Within r²SCAN, La2FeNi3As4 (P-4m2) is found to have a d ln M/d ln V of 0.91 and a hydrostatic bulk modulus of 115 GPa.
Within r²SCAN, Co3CuZr4 (Pmm2, no. 25) is found to have a d ln M/d ln V of 3.57 and a hydrostatic bulk modulus of 126 GPa.
Within r²SCAN, CrMn6SnN2 (P4/mmm) is found to have a d ln M/d ln V of 0.78 and a hydrostatic bulk modulus of 105 GPa.
Within r²SCAN, Ti3PtGa2 (P4/mmm) is found to have a d ln M/d ln V of 1.57 and a hydrostatic bulk modulus of 145 GPa.
CuFeZr6 (I4/mmm, no. 139) was studied in r²SCAN, where its d ln M/d ln V equals 1.96 and its hydrostatic bulk modulus equals 105 GPa.
CeZn3 (Cmcm, no. 63) was studied in r²SCAN, where its d ln M/d ln V equals 1.18 and its hydrostatic bulk modulus equals 63.1 GPa.
Within r²SCAN, Sc2MnGeC (P4/mmm) is found to have a d ln M/d ln V of 0.64 and a hydrostatic bulk modulus of 109 GPa.
AuPt6V (P4/mmm, no. 123) was studied in r²SCAN, where its d ln M/d ln V equals 3.18 and its hydrostatic bulk modulus equals 244 GPa.